r2SCAN meta-GGA run on Mg₂RhZn₃ (R3̄m) finished: average interband ε₂ between 800 and 2500 nm = 31
r2SCAN meta-GGA run on Y₂MgPd₃ (P3̄m1) finished: ρλ along the worst axis = 15.1 ×10⁻¹⁶ Ω m²
DFT-LDA run on Ca₃Ag₂Ga (P4/mmm) finished: ΔH_f = -0.38 eV/atom
r²SCAN+rVV10 run on Cs2RbSb2Cl9 (P-3m1) finished: B/G = 1.93, longitudinal speed of sound = 2.79 km s⁻¹, S-wave velocity V_S = 1.55 km s⁻¹, average acoustic velocity = 1.72 km s⁻¹, Debye characteristic temperature = 162 K, κ_min = 0.33 W/(m K)
r²SCAN with spin–orbit coupling run on KY₂MnO₅ (Immm) finished: magnetic anisotropy energy density = 0.18 MJ/m³, magnetic anisotropy energy (MAE) = 0.14 meV per magnetic atom
SCAN+rVV10 run on CuAl3P2Se2 (P-4m2) finished: mean atomic volume = 20.8 A^3/atom
ωB97X run on SrSc2HfO6 (P-3m1) finished: calculated energy gap = 9.97 eV
rSCAN run on VO₂ (Fm3̄m) finished: total magnetic moment per atom = 0.33 μ_B/atom
HSE06 hybrid DFT run on beta-Si₃N₄, O at the N position neighboring a H interstitial (remark: the host may rearrange around O_N–H_i(0)) finished: E(0/2+) - E_VBM = 1.59 eV, E_CBM - E(0/2+) = 4.19 eV, E(2−/0) - E_VBM = 5.31 eV, E_CBM - E(2−/0) = 0.47 eV
r²SCAN+rVV10 with HSE06 band edges run on BaSe₂ (C2/c), I at the Se position, in the growth limit that most favours this defect finished: ΔH_f (E_F = E_VBM + E_g/2) = 1.05 eV
r²SCAN+rVV10 run on Ra2H2S (P-3m1) finished: electron density-of-states effective mass = 1.4 m_0, N_C (300 K) = 4e+19 cm^-3, ΔE to next CB = 2.17 eV, valence-band hole effective mass = 1.1 m_0, hole DOS effective mass = 3.9 m_0, 300 K effective density of valence-band states N_V = 1.9e+20 cm^-3
r²SCAN+rVV10 run on Rb3AsSe4 (Pnma) finished: mean Rb Bader volume = 29.3 Å3, mean As Bader volume = 17.7 Å3, mean Se Bader volume = 41.2 Å3
r2SCAN meta-GGA run on RhPb (P6/mmm) finished: G-modulus = 56.0 GPa, modulus of elasticity in tension = 146 GPa, transverse contraction ratio = 0.31, calculated density = 12.3 g/cm^3, bulk modulus = 125 GPa, Ranganathan–Ostoja-Starzewski anisotropy index = 0.13
MACE-MPA-0 (machine-learned potential) run on BaCuSn3 (I4mm), +1% biaxial strain in the (100) plane finished: lowest optical phonon frequency at Γ (imaginary shown as negative) = 56.39 cm⁻¹
r2SCAN meta-GGA run on TiNi₄Rh (P6/mmm) finished: distance between nearest nickel atoms = 2.34 Å, Ti–Rh nearest-neighbor distance = 2.49 Å
r2SCAN meta-GGA run on BeZnSn2Sb3P (P1) finished: ΔH_f = -0.10 eV/atom
r2SCAN meta-GGA run on Zr₈Sb (I4/mmm) finished: ε′(633 nm) = -4.5, imaginary permittivity ε″ at 633 nm = 22
r2SCAN meta-GGA run on BaZrZn4 (P6/mmm) finished: interband contribution to ε_2 at 3 eV = 8.8, interband contribution to ε_2 at 5 eV = 8.9
r²SCAN shifted to the HSE06 gap with spin–orbit coupling run on Tl2Y2Te3S (P3m1) finished: long-wavelength limit of the optical refractive index n_∞ = 2.93, high-frequency dielectric constant = 8.61, 589 nm refractive index = 3.39, long-wavelength refractive-index anisotropy = 0.137, optical birefringence at 589 nm = 0.155, threshold energy for direct absorption of 1 per micrometer = 2.44 eV
DD-r²SCANH with spin-orbit coupling run on Li₇NbO₆ (R3) finished: calculated energy gap = 6.85 eV
r²SCAN+rVV10 run on ZnGeN₂(100)/hexagonal GaN(101̄0) heterojunction (remark: this method missed its lab check) finished: band offset CBM(film) − CBM(substrate) = -0.04 eV
HSE06 hybrid DFT run on SrAgNbO4 (Cccm) finished: mean atomic volume = 15.2 A^3/atom
r²SCAN+rVV10 run on RbPuI₄ (C2/m) finished: total magnetic moment per atom = 0.83 μ_B/atom
r2SCAN meta-GGA run on Ni₂PdGe₄ (R3̄m) finished: mean Ni Bader volume = 12.3 Å3, mean Pd Bader volume = 18.1 Å3, mean Ge Bader volume = 15.9 Å3
HSE06 hybrid DFT run on SrTiF₅ (C2/c) finished: calculated direct band gap = 3.58 eV
r²SCAN+rVV10 run on CaI₂ (P3̄m1), at a temperature of 300 K finished: median speed of heat-carrying phonons along the lowest-κ direction = 0.82 km s⁻¹, median heat-carrier lifetime in the least thermally conductive direction = 19 ps
r2SCAN meta-GGA run on Ag5TeS6 (C2/m) (remark: elastically unstable) finished: second-order elastic constant C46 = -9.6 GPa
r2SCAN meta-GGA run on YNi2Zn4 (P42/mnm) finished: mean Y Bader volume = 15.4 Å3, mean Ni Bader volume = 16.1 Å3, mean Zn Bader volume = 14.2 Å3
r²SCAN+rVV10 run on UBr₃Cl (C2/m) finished: a-axis hole mass m_h,a = 8.9 m_0, hole mass along the b-axis = 15 m_0
HSE06 hybrid DFT run on K2CdO2 (Pbcn), interstitial O (remark: further charges may be stable) finished: E(2−/0) - E_VBM = 2.59 eV, E_CBM - E(2−/0) = 0.14 eV
r²SCAN+rVV10 run on a-Ti₀.₆₄Si₀.₃₆O₂ (remark: a learned potential made the glass) finished: harmonic lattice specific heat C_V at 100 K = 0.250 J/(g K), harmonic lattice specific heat C_V at 150 K = 0.399 J/(g K), harmonic lattice specific heat C_V at 200 K = 0.521 J/(g K), harmonic lattice specific heat C_V at 250 K = 0.617 J/(g K), harmonic lattice specific heat C_V at 300 K = 0.693 J/(g K), harmonic lattice specific heat C_V at 400 K = 0.798 J/(g K)
r2SCAN meta-GGA run on Sr2ZrPt4Sn3 (P-4m2) finished: interband contribution to ε_2 at 3 eV = 12, interband contribution to ε_2 at 5 eV = 6.4